When Bi₂CoLa in P4/nmm, tetragonal is calculated with DFT (r2SCAN), the near-Fermi-level density of states (DOS, window half-width ≈ 0.4 eV) is 0.531 states/eV per atom, the spin polarization near EF is -29.76 % and the max. atomic spin moment ms is 1.425 μB.
When orthorhombic LaGaO3 in Pnma is calculated with r2SCANh, the elastic constant C33 is 346 GPa, the elastic constant C44 is 109 GPa and the elastic constant C66 is 98.5 GPa.
When GaRu₂Sc₃ in P4/mmm, tetragonal is calculated with HSE12s, the theoretical energy gap is 0.00 eV.
We ran hybrid DFT (HSE06) on InZn₂Y₃ in P4/mmm, tetragonal and found that its volume is 24.2 Å³/atom.
We ran hybrid DFT (HSE06) on a random alloy of ZrSe0.333S2.667 in P21/m and found that its energy gap to the conduction band edge at the zone-boundary point k = (0.5, 0, 0) is 2.22 eV and its energy gap to the conduction band edge at the zone-boundary point k = (0.5, 0, −0.5) is 2.35 eV.
When CaRu2Se5 in Pmmn is calculated with DFT (r2SCAN), the max. atomic moment is 0.27 μB, the magnetic polarization J is 0.00 T, the spin polarization ratio at the Fermi energy (absolute value) is 0.00 % and the magnetic energy difference ΔE = E_other − EFM (lowest-energy other order) is -11 meV per magnetic atom.
When Sn₂GaK₅ in P2₁/m, monoclinic is calculated with DFT (r2SCAN), the ΔE_hull is 0.0 meV atom⁻¹, the E_coh per atom is 1.97 eV per atom, the density is 2.46 g/cm³ and the formation energy per atom including spin-orbit coupling is -0.265 eV per atom.
When Pb₂SeS₃ in Fmm2, orthorhombic is calculated with TPSS (remark: doubtful: the cell and its end members may not have kept one structure), the ΔH_mix relative to PbSe₂ (I4/mcm) and PbS₂ (I4/mcm) is 11.43 meV atom⁻¹.